DFT results

| crystal | space group | method | mean sphere-integrated spin moment per Fe atom [μB] |
|---|---|---|---|
| Pb$_3$FeZr$_5$ | P6$_3$/mcm, hexagonal | r2SCAN meta-GGA | 2.35 |